SevenNet-l3i5 (machine-learned potential) run on La2OS2 [Pnma, No. 62] finished: cell volume = 466.9 Å³, number of atoms in the cell = 20
GFN1-xTB (tight binding) run on Ga2PAs [Cm, No. 8] finished: cell volume = 586.1 Å³, number of atoms in the cell = 24, volume per atom = 24.42 Å³
DFT-r2SCAN run on Dy2InTe [Cmcm, No. 63] finished: cell volume (Z = 4) = 453.3 Å³, volume per atom = 28.33 Å³
DFT-HSE06 run on Rb2Pt3Se4 [Fmmm, No. 69] finished: cell volume (36 atoms) = 1028 Å³
r2SCAN+D3(BJ) run on Sc5PTe4 [Immm, No. 71] finished: cell volume (20 atoms) = 472.6 Å³
DFT-HSE06 run on La2Hf2O7 [Cmc21] finished: cell volume = 644.2 Å³, number of formula units Z = 4
DFT-r2SCAN run on delta-tantalum oxynitride finished: cell volume = 157.0 Å³, number of atoms in the cell = 12, volume per atom = 13.08 Å³
r2SCAN+rVV10 run on Sc3MgO [Pm-3m] finished: cell volume (Z = 1) = 89.20 Å³, volume per atom = 17.84 Å³
BEEF-vdW run on ScAgGe2 [P4/nmm] finished: cell volume = 149.7 Å³, number of atoms in the cell = 8
OFR2 run on Sr6HfO8 [Fm-3m, No. 225] finished: cell volume (Z = 4) = 1025 Å³, volume per atom = 17.09 Å³
DFT (LDA) run on Ge2Bi2Se5 [R3m, No. 160] finished: cell volume (hexagonal axes) = 672.6 Å³, number of atoms in the cell = 27
MACE-MPA-0 (machine-learned potential) run on Ag3AsS2Te2 [C2] finished: cell volume (Z = 2) = 438.1 Å³